DFT results

At the DFT-HSE06 level, the (Mg(Ga) + H(i)) complex in zinc-blende gallium phosphide (#216) (remark: shallow levels aren't counted) shows a highest stable charge of 0 e and a lowest stable charge of -2 e. According to DFT-HSE06, Vac(O) in orthorhombic disilicon dinitride oxide (Si2N2O) (#36) (remark: shallow levels aren't counted) has a highest stable charge of 2 e and a lowest stable charge of -2 e. According to DFT-HSE06, the (Al(Zn) + Vac(Zn)) complex in zinc-blende ZnS (remark: the host may rearrange around Al_Zn–v_Zn(+1); shallow levels aren't counted) has a highest stable charge of 1 e. At the DFT-HSE06 level, B on Ga's site next to Mn on Ga's site in wurtzite GaN (P63mc) (remark: shallow levels aren't counted) shows a highest stable charge of 2 e and a lowest stable charge of -1 e. According to DFT-HSE06, the (N(C) + H(i)) complex in 3C-silicon carbide (#216) (remark: shallow levels aren't counted) has a highest stable charge of 2 e and a lowest stable charge of 0 e. At the DFT-HSE06 level, the (C(Si) + Zn(Si)) complex in diamond cubic silicon (remark: shallow levels aren't counted) shows a highest stable charge of 0 e and a lowest stable charge of -2 e. At the DFT-HSE06 level, the (B(C) + N(C)) complex in cubic carbon (C) (#227) (remark: shallow levels aren't counted) shows a highest stable charge of 0 e and a lowest stable charge of -1 e. At the DFT-HSE06 level, the (Vac(Ge) + Vac(Ge)) complex in zinc-blende SiGe (#216) (an ordered alloy) (remark: v_Ge–v_Ge(0) can rearrange into a lower defect; shallow levels aren't counted) shows a highest stable charge of 0 e.